Simulation summary

According to r2SCAN+rVV10, Sn₃In₂AlIr₄ (space group P2/m) has a cell volume V of 185.3 Å³ and a number of formula units Z of 1. According to r2SCAN, Pt₃ZrSi₂Ge₂ (space group Pm) has a cell volume V (8 atoms) of 136.4 Å³. At the r2SCAN+rVV10 level, AlZnSr₂ (space group R3m) shows a cell volume V (hexagonal axes) of 422.2 Å³ and a number of atoms in the cell of 12. At the PBEsol level, Zr₃Cd₂O₈ (space group C2/m) shows a cell volume V of 365.8 Å³ and a number of formula units Z of 2. According to r2SCAN, Sc6GeSe5 (space group C2/m) has a cell volume V (Z = 2) of 493.4 Å³. At the r2SCAN level, AlLi₃S₂ (space group P3m1) shows a cell volume V (6 atoms) of 110.6 Å³. At the optB86b-vdW level, PbSn₃Rh₂ (space group Fmm2) shows a cell volume V (Z = 4) of 489.1 Å³ and a volume per atom of 20.38 Å³. According to PBEsol, Hg₄CdSSe₄ (space group Imm2) has a cell volume V of 559.7 Å³ and a number of formula units Z of 2. According to MACE-MPA-0+D3(BJ) (machine-learned potential), In4PN3 (space group P63mc) has a cell volume V of 282.2 Å³, a number of atoms in the cell of 16 and a volume per atom of 17.64 Å³. At the r2SCAN level, Ni14GaSn (space group P4/mmm) shows a cell volume V (16 atoms) of 179.5 Å³. According to r2SCAN, AgMgBa (space group I4/mmm) has a cell volume V (Z = 4) of 381.5 Å³. At the GFN1-xTB (tight binding) level, Si2GeSn (space group P3m1) shows a cell volume V of 199.5 Å³ and a number of formula units Z of 2. At the r2SCAN level, BeMgSe₂ (space group I4̄2d) shows a cell volume V of 341.1 Å³ and a number of atoms in the cell of 16. At the rev-vdW-DF2 level, SnPbCSe (space group P3m1) shows a cell volume V (4 atoms) of 100.7 Å³. At the r2SCAN+rVV10 level, TcClF₃ (space group P4₂/mnm) shows a cell volume V (20 atoms) of 354.2 Å³. At the HSE06 level, Al₃CuAs₂Te₂ (space group P4̄m2) shows a cell volume V of 201.3 Å³ and a number of atoms in the cell of 8. At the HSE06 level, Ga₂MgSe₂Te₂ (space group C2) shows a cell volume V of 406.5 Å³, a number of formula units Z of 2 and a volume per atom of 29.04 Å³. According to PBE, Ni₂Ti₃MgB₄ (space group Pmmm) has a cell volume V (10 atoms) of 107.5 Å³ and a volume per atom of 10.75 Å³. According to r2SCAN, PdTiZr₂N (space group P4/mmm) has a cell volume V of 80.75 Å³ and a number of formula units Z of 1. According to r2SCAN, MgRh2Sn (space group Fm-3m) has a cell volume V of 248.2 Å³ and a number of formula units Z of 4. According to vdW-DF3-opt2, NaLiZnPbSe4 (space group Pc) has a cell volume V (Z = 2) of 443.5 Å³ and a volume per atom of 27.72 Å³. At the SG4 level, BiSn₂InCu₄ (space group Pmm2) shows a cell volume V (Z = 1) of 150.5 Å³ and a volume per atom of 18.81 Å³. At the r2SCAN+rVV10 level, YS2 (space group P21/c) shows a cell volume V of 239.6 Å³ and a number of formula units Z of 4. At the r2SCAN+D4 level, HfGeTe₄ (space group Cmc2₁) shows a cell volume V of 722.4 Å³ and a number of formula units Z of 4. At the PBEsol level, ZrSc₂N₃ (space group Immm) shows a cell volume V of 136.0 Å³ and a number of atoms in the cell of 12. According to PBEsol, CuCrF4 (space group Cmmm) has a cell volume V (12 atoms) of 142.7 Å³ and a volume per atom of 11.89 Å³. According to AM05, InPd₆Hf (space group P4/mmm) has a cell volume V (8 atoms) of 123.8 Å³. At the MACE-MPA-0 (machine-learned potential) level, Al₆CuAgNi₂ (space group P3m1) shows a cell volume V (10 atoms) of 150.1 Å³. At the r2SCAN level, Co3RuGa4 (space group Pmmm) shows a cell volume V (Z = 1) of 97.76 Å³. At the SevenNet-l3i5 (machine-learned potential) level, Ta₃Se (space group Pm3̄n) shows a cell volume V of 137.8 Å³ and a number of formula units Z of 2. According to r2SCAN, MoTiC (space group R3m) has a cell volume V (hexagonal axes) of 114.6 Å³ and a number of atoms in the cell of 9. At the PBE level, SnSiC₂ (space group I4̄2d) shows a cell volume V (16 atoms) of 209.6 Å³.